Computed values

DFT-PBE gives WMoN2 [P-3m1] (+3% biaxial strain in the (0001) plane, other dimensions held) an average distance from each atom to its closest neighbor of 2.220 Å, a shortest Mo nearest-neighbour distance of 2.237 Å and a distance from Mo to its farthest first-shell neighbor of 2.237 Å.
DFT-PBEsol predicts that wurtzite ZnO [P63mc] (+2% biaxial strain in the (0001) plane, other dimensions held) has an average distance from each atom to its closest neighbor of 1.997 Å, a shortest Zn nearest-neighbour distance of 1.997 Å and a distance from Zn to its farthest first-shell neighbor of 2.002 Å.
DFT-PBEsol gives the (11-20) surface of SrZrBi2 [R-3m] (8.6 Å film) an average distance from each atom to its closest neighbor of 2.986 Å, an extent of the slab's atomic coordinates along the surface normal of 7.007 Å and a shortest interatomic contact of 2.840 Å.
DFT-PBEsol predicts that FeAs₂ [#58] (under uniaxial strain of +3% in the [100] direction, other dimensions fixed) has an average distance from each atom to its closest neighbor of 2.347 Å, a shortest As nearest-neighbour distance of 2.347 Å and a distance from As to its farthest first-shell neighbor of 2.553 Å.
DFT-PBEsol predicts that cubic BAs (biaxially strained by +2.25% in the (001) plane, cell otherwise fixed) has an average distance from each atom to its closest neighbor of 2.096 Å, a shortest B nearest-neighbour distance of 2.096 Å and a distance from B to its farthest first-shell neighbor of 2.096 Å.
DFT-PBEsol predicts that MgZn₂O₃ [#139] (under uniaxial strain of -2.25% in the [001] direction, other dimensions fixed) has an average distance from each atom to its closest neighbor of 2.070 Å, a shortest O nearest-neighbour distance of 2.062 Å and a distance from O to its farthest first-shell neighbor of 2.128 Å.
DFT-PBEsol predicts that delafossite ScCuO₂ [#166] (biaxially strained by +3% in the (10-10) plane, cell otherwise fixed) has an average distance from each atom to its closest neighbor of 1.934 Å, a shortest Cu nearest-neighbour distance of 1.867 Å and a distance from Cu to its farthest first-shell neighbor of 1.867 Å.
DFT-PBEsol gives Nb₄Se₃ [#166] (in the unit cell of Bi₄Se₃) an average distance from each atom to its closest neighbor of 2.622 Å and an avg. NN distance at the Nb site (6 neighbors) of 3.048 Å.
DFT-PBEsol gives InGaO₃ [#148] (under uniaxial strain of +1.6% in the [0001] direction, other dimensions fixed) an average distance from each atom to its closest neighbor of 1.995 Å, a shortest Ga nearest-neighbour distance of 1.967 Å and a distance from Ga to its farthest first-shell neighbor of 2.075 Å.
DFT-PBE predicts that the (10-10) surface of Mg₅ZnO₆ [#157] (thickness t = 5.0 Å) has an average distance from each atom to its closest neighbor of 1.933 Å, an extent of the slab's atomic coordinates along the surface normal of 3.331 Å and a shortest interatomic contact of 1.909 Å.
DFT-PBEsol predicts that cubic AlSb (under uniaxial strain of +2.25% in the [111] direction, other dimensions fixed) has an average distance from each atom to its closest neighbor of 2.680 Å, a shortest Sb nearest-neighbour distance of 2.680 Å and a distance from Sb to its farthest first-shell neighbor of 2.703 Å.
DFT-r2SCAN predicts that SrZn2Sb2 [P-3m1] (on the lattice of CaZn2Sb2) has an average distance from each atom to its closest neighbor of 2.782 Å and an avg. NN distance at the Sr site (6 neighbors) of 3.252 Å.
DFT (LDA) gives CoAl₂O₄ spinel (under uniaxial strain of -3.6% in the [110] direction, other dimensions fixed) an average distance from each atom to its closest neighbor of 1.878 Å, a shortest O nearest-neighbour distance of 1.865 Å and a distance from O to its farthest first-shell neighbor of 1.898 Å.
DFT-PBEsol predicts that K2Se [Fm-3m] (on the lattice of K2Te) has an average distance from each atom to its closest neighbor of 3.494 Å and an avg. NN distance at the Se site (8 neighbors) of 3.494 Å.
DFT-PBE predicts that PdNiGe₂ [#26] (in the unit cell of PdNiSi₂) has an average distance from each atom to its closest neighbor of 2.360 Å and an avg. NN distance at the Ge site (8 neighbors) of 2.528 Å.
DFT-PBEsol gives Ga-I (sheared by +1.8% between the [010] and [001] axes) an average distance from each atom to its closest neighbor of 2.482 Å, a shortest Ga nearest-neighbour distance of 2.476 Å and a distance from Ga to its farthest first-shell neighbor of 2.775 Å.